Calculated properties

* Tm5Sb3 (P63/mcm): r²SCAN+rVV10 shear modulus 43.0 GPa, Young's modulus 109 GPa, Poisson ratio 0.27, density 9.79 g/cm³, hydrostatic bulk modulus 77.5 GPa, universal anisotropy index 0.14